Sn2S3Te [C2/m]; r2SCAN+D3(BJ); average distance from Te to its 3 nearest neighbors 2.878 Å